compound	space group	method	result
BaIr4La8	C2/m	MACE-MPA-0 (machine-learned potential)	unit cell volume (26 atoms) 930.9 Å³
CoFeNi2	F-43m	DFT-PBEsol	cell volume 172.3 Å³; number of formula units Z 4